Computed values

At the r²SCAN+U level, rhombohedral FeIn2AlO6 (R3) shows a Neel temperature of 3.6 K, a mean field temperature of 9.4 K, a Curie Weiss temperature of -29 K, a magnon bandwidth of 1.9 meV and a fastest magnon speed of 1.1 km/s.